Computed values

compound	symmetry	functional	result
Ti4Mo2CN	P-3m1	DFT-PBE	conventional cell volume (Z = 1) 106.9 Å³
BaPtGe	P213	DFT-r2SCAN	conventional cell volume 313.1 Å³; number of formula units Z 4
ZnMn4S5	I-4	r2SCAN+rVV10	conventional cell volume (20 atoms) 414.2 Å³
HfZrTi2O8	I-4	SevenNet-0 (machine-learned potential)	conventional cell volume (24 atoms) 261.2 Å³
TbFeAl2	Cmcm	DFT-r2SCAN	conventional cell volume (Z = 4) 295.8 Å³
LiPdF3	R3c	DFT-r2SCAN	conventional cell volume (hexagonal axes) 354.3 Å³; number of formula units Z 6
CuAlCr2Se6	R3	DFT-PBEsol	conventional cell volume (hexagonal axes, Z = 3) 568.6 Å³
RaSrCaFeSe6	F-43m	PBEsol+U	conventional cell volume 1089 Å³; number of formula units Z 4
Hf2TiVN4	Cmmm	MACE-MPA-0 (machine-learned potential)	conventional cell volume 170.1 Å³; number of formula units Z 2
TmMoO4Cl	C2/m	DFT-r2SCAN	conventional cell volume 465.1 Å³; number of atoms in the cell 28
orthorhombic SrIrO3	-	DFT-r2SCAN	conventional cell volume (20 atoms) 246.0 Å³
K3Cu2Br2Cl5	I4/mmm	r2SCAN+U+rVV10	conventional cell volume 591.1 Å³; number of atoms in the cell 24
AgYScAl	F-43m	rSCAN	conventional cell volume 352.4 Å³; number of formula units Z 4
MgNb2O6	Pbcn	r2SCAN+rVV10	conventional cell volume (36 atoms) 404.6 Å³
WAlSe3S	Amm2	SevenNet-l3i5 (machine-learned potential)	conventional cell volume (Z = 2) 265.4 Å³
Cu2SbBr	R-3m	DFT-PBE	conventional cell volume (hexagonal axes) 239.3 Å³; number of atoms in the cell 12
BiRhCl6	C2	HSE06+D3(BJ)	conventional cell volume 414.2 Å³; number of formula units Z 2
NaLi2Bi3S6	C2/m	PBE+D4	conventional cell volume 526.8 Å³; number of formula units Z 2; volume per atom 21.95 Å³
Zr6Ga2Al	P-62m	SCAN	conventional cell volume (Z = 1) 186.6 Å³; volume per atom 20.74 Å³
S4O11	P1	DFT-r2SCAN	conventional cell volume 880.2 Å³; number of formula units Z 4; volume per atom 14.67 Å³
ZnSiPAs	R3m	SevenNet-l3i5 (machine-learned potential)	conventional cell volume (hexagonal axes, Z = 3) 251.0 Å³
WAu2	Cmcm	DFT-PBEsol	conventional cell volume (Z = 4) 195.9 Å³
Th2OsSi3	Imm2	r2SCAN+rVV10	conventional cell volume 246.5 Å³; number of atoms in the cell 12
KSrI3	Cmcm	PET-OMat-S (machine-learned potential)	conventional cell volume (Z = 4) 916.1 Å³; volume per atom 45.81 Å³